Calculations on ordered Ga0.5Al0.5P (space group P-4m2) (+3.6% (110) biaxial strain, out-of-plane dimension fixed) with optB88-vdW yield a hole conductivity effective mass (directional harmonic mean) of 0.221 m_e, a strain-induced change in total energy of 28.22 meV per atom and an average in-plane stress (tensile positive) of 5.402 GPa.

With GLLB-SC, we obtain for TiSnS4 (space group P3m1) (1.5 GPa) a hole conductivity effective mass (directional harmonic mean) of 0.700 m_e.

With DFT (PBEsol), we obtain for ordered Ga0.5Al0.5N (space group R3m) a hole conductivity effective mass (directional harmonic mean) of 0.509 m_e.

With DFT (PBEsol), we obtain for MgAl2O4 spinel (space group Fd-3m) (-4.5% (001) biaxial strain, out-of-plane dimension fixed) (remark: doubtful) a hole conductivity effective mass (directional harmonic mean) of 1.973 m_e.

Measurements on ZnTe (F-43m) at ambient pressure find a hole mass of 0.6 m_e (300 K). Calculations on sphalerite ZnTe (1.5 GPa) with LAK yield a hole conductivity effective mass (directional harmonic mean) of 0.238 m_e.

With r2SCAN meta-GGA, we obtain for Ga2AlN3 (space group I-4m2) (on the lattice of In2AlN3) a hole conductivity effective mass (directional harmonic mean) of 0.324 m_e.

With DFT (PBE), we obtain for ordered LiTa0.5Nb0.5O3 (space group R3) ((0001) in-plane biaxial strain of -0.75%) a hole conductivity effective mass (directional harmonic mean) of 1.797 m_e, a strain-induced change in total energy of 1.506 meV per atom and an average in-plane stress (tensile positive) of -2.398 GPa.

Calculations on BN (space group F-43m) with r2SCAN meta-GGA yield a hole conductivity effective mass (directional harmonic mean) of 0.503 m_e.